Simulation summary

compound	space group	theory	remark	result
Mn4TaZr	F-43m	HSE06 hybrid DFT	another spin order may be lower	net magnetic moment 10.89 μB per formula unit
Fe4NiPd3	C2/m	GGA-PBEsol	-	net moment per formula unit 12.85 μB
FeCo2InN	P4/mmm	rMGGAC	-	total spin moment 3.98 μB per formula unit
Mg11S16VZn4	I4/mmm	r2SCAN meta-GGA	the magnetic order is undecided	total spin moment 2.89 μB/formula unit
Ba2CuF6	Cmce	GGA-PBEsol	-	total spin moment 1.00 μB per formula unit
PtRe3Ru4	P-6m2	r2SCAN meta-GGA	-	net magnetic moment 0.00 μB per formula unit
CaGeNi2P	I4mm	r2SCAN meta-GGA	-	magnetic moment 0.00 μB per formula unit
Sc2GaC	C2/c	r2SCAN meta-GGA	-	total magnetic moment 0.00 μB/formula unit
AlLiN3Sb	P21	r2SCAN+rVV10	-	total magnetic moment 0.00 μB/formula unit
FeTi2Ga2	P4/mbm	GGA-PBEsol	another spin order may be lower	total magnetic moment per formula unit 0.85 μB
Nb5S4	I4/m	r2SCAN meta-GGA	-	total magnetic moment 0.00 μB per formula unit
Be2GaN4V	I-42m	r2SCAN meta-GGA	-	magnetic moment per formula unit 0.00 μB